Calculated properties

LaReB4 (Pbam), (110) surface | r²SCAN+rVV10 | work function 2.90 eV
monoclinic Ni2BiBP2O10 (No. 11) | r²SCAN+U | elastic constant (C11) 196 GPa | elastic constant (C12) 71.7 GPa | elastic constant (C13) 75.5 GPa | elastic constant (C22) 240 GPa | elastic constant (C23) 72.5 GPa | elastic constant (C33) 223 GPa
B20-type RhGe | r²SCAN+rVV10 | density of states within about 0.2 eV of the Fermi level 0.249 states/eV per atom
Zr2RhGa3 (Cm) | r²SCAN | states at the Fermi level 0.59 per eV per atom
tetragonal IrCo2Hf (No. 123) | r²SCAN | volume 14.0 Å³ per atom
monoclinic MnCuO2 (No. 12) | vdW-DF3-opt2 (remark: in its own antiferromagnetic order) | net moment 0.00 μB per atom
monoclinic PtBa8N2 (No. 12) | r²SCAN+rVV10 | elastic constant (C44) 4.7 GPa | elastic constant (C55) 4.3 GPa | elastic constant (C66) 4.3 GPa | elastic constant (C15) 0.7 GPa | elastic constant (C25) 1.9 GPa | elastic constant (C35) 1.2 GPa
SrMg2As2(0001) (P-3m1)/GaGeTe(0001) (R-3m) | r²SCAN+rVV10 with HSE06 band edges | valence offset (film less substrate) 0.20 eV | conduction offset (film less substrate) 1.25 eV